DFT results

With r2SCAN+rVV10, we obtain for ScSbSe3 in R3m (at 600 K) a cubic anharmonic force as a percentage of the harmonic force at classical thermal displacements of 26, a four-phonon share of heat-carrying phonon scattering in per cent of 11 and a percentage contribution of tunneling to thermal conductivity of 12. Calculations on ZrBiSbO6 in P-31c with r2SCAN meta-GGA yield an electron Fröhlich coupling constant of 2.12, a polaronic binding energy of a conduction electron of 125 meV, an electron polaron effective mass of 0.77 m_e, a hole Fröhlich coupling constant of 2.28, a binding energy E_pol of a hole polaron of 135 meV and a polaron mass for holes of 0.94 m_e. With r2SCAN meta-GGA, we obtain for Ti6Sc2Co2Sr15O35 in P-1 (remark: the magnetic order is undecided) a net magnetic moment μ of 0.07 μB/atom. Calculations on CrPO4F in C2/c with r2SCAN+U yield a ratio of bulk modulus to shear modulus of 2.17, a longitudinal wave velocity of 6.31 km s⁻¹, a speed of sound (transverse waves) of 3.37 km s⁻¹, an average acoustic velocity of 3.77 km s⁻¹, a Θ_D of 494 K and an amorphous limit of the lattice thermal conductivity of 1.4 W m⁻¹ K⁻¹.